DFT-r2SCAN predicts that Au₂HgSiS₃Te [No. 8] (under biaxial strain of +2.25% in the (001) plane) has a maximum first-shell bond length around tellurium of 3.016 Å and a perpendicular strain ε_⊥ along the (001) normal of -2.908 %.